DFT results

glassy Hf0.9Al0.05La0.05Ox by r2SCAN+rVV10 (remark: a learned potential made the glass) -> mean Born charge (Al) 3.02 e, mean Born charge (Hf) 4.97 e, mean Born charge (La) 4.32 e, mean Born charge (O) -2.48 e
Ba3SbP (space group P2_1/c, #14) by HSE06 -> computed least direct gap 1.36 eV, computed band gap with spin-orbit coupling 1.28 eV
Y5BSe4 (space group I4/m, #87) by r2SCAN -> interband ε2 (0.5 eV) 12, interband ε2 (0.75 eV) 3.6, interband ε2 (1 eV) 2.8, interband ε2 (1.25 eV) 2.6, interband ε2 (1.5 eV) 5.5, interband ε2 (2 eV) 5.6
D022 VPt3, under uniaxial strain of -3% in the [001] direction by r2SCAN -> mean transverse strain 1.099 %
Ba5In6O14(221) (space group Cmc2_1, #36) by r2SCAN (remark: perhaps lowered by a distortion) -> surface energy 0.81 J/m2
Lu4O5 (space group I4/m) by r2SCAN -> magnetic moment 0.00 μB/atom
AgScP2O7 (space group C2, #5), temp. 300 K by r2SCAN -> lattice thermal conductivity in 100 nm grains 2.3 W/(m K), lattice thermal diffusivity 1.2 mm²/s, isochoric heat capacity 2.29 MJ/(m³ K)
CaZr5N6 (space group C2/m, #12) by HSE06 -> computed band gap 0.00 eV
ZnPbBiSb (space group Cc, #9) by vdW-DF-C09 -> formation energy 0.22 eV/atom
alpha-quartz SiO2 (space group P3221), vacancy of O next to a vacancy of Si by HSE06 (remark: a lower state of v_O–v_Si(+2) may be missing; v_O–v_Si(+2) may not be converged) -> net spin moment (charge +2) 0 μB
CaCuGe2(111) (space group Cmcm, #63) by r2SCAN -> work function 3.69 eV
orthorhombic LaRhO3, La_{i} defect by r2SCAN with HSE06 band edges (remark: further charges may be stable) -> unpaired electrons (charge +3) 0.00, unpaired electrons (charge +2) 1
Sc6SbTe2 (space group Pnma, #62) by r2SCAN -> net spin moment (with spin-orbit coupling) 0.67 μB per formula unit
MoVTe4 (space group P-3m1, #164), (0001) in-plane biaxial strain of +2%, no out-of-plane cell relaxation by r2SCAN+rVV10 -> mean distance to the nearest neighbour 2.735 Å, shortest distance from Mo to its first shell of neighbours 2.746 Å, longest distance from Mo to its first shell of neighbours 2.747 Å
BiCo2GaS6 (space group P2_1/m, #11) by HSE06 -> computed least direct gap 1.66 eV, computed band gap with spin-orbit coupling 1.09 eV, computed least direct gap with spin-orbit coupling 1.53 eV
C15H13N3O5 (space group P-1) by r2SCAN+rVV10 -> nearest neighbours (H–O) 0.99 Å, nearest neighbours (H–N) 1.02 Å, nearest neighbours (C–H) 1.08 Å, nearest neighbours (O–N) 1.23 Å, nearest neighbours (C–O) 1.25 Å, nearest neighbours (C–N) 1.29 Å
La3CuSiS7 (space group P6_3, #173), N_{S} defect, direct coordinates 0.12 0.59 0.28, Wyckoff symbol 6c by r2SCAN with HSE06 band edges -> emission width at 300 K (electron capture at charge 0) 0.33 eV
CaCoSn (space group P4/nmm, #129) by r2SCAN -> lowest optical phonon at the zone centre (negative if imaginary) 78.66 cm⁻¹
CdNbAu2 (space group P4/mmm) by optB86b-vdW (remark: without LO-TO splitting) -> highest zone-center phonon 190 cm-1
hexagonal Cu3P by r2SCAN -> mean Bader basin volume (Cu) 11.3 Å³, mean Bader basin volume (P) 15.1 Å³
Ba3Au4Zn2 (space group C2/m, #12) by r2SCAN -> resistivity times mean free path along worst axis 21.0 ×10⁻¹⁶ Ω m²
La3O4Br (space group Cmcm, #63) by r2SCAN -> isochoric specific heat at 298 K 0.312 J/(g K)
SrCuTeO6 (space group P312, #149) by r2SCAN -> bulk over shear modulus 2.16, longitudinal sound speed 5.61 km/s, transverse sound speed 3.00 km/s, mean sound speed 3.35 km/s, Debye temperature 419 K, minimum lattice thermal conductivity 1.1 W/(m K)
ZrNi2Si2 (space group I4/mmm, #139), He_{i} defect by r2SCAN -> binding energy of one added He atom -3.62 eV, volume that one added He atom takes up 8.0 Å³, change of the cell's net moment with one He atom added 0.00 μB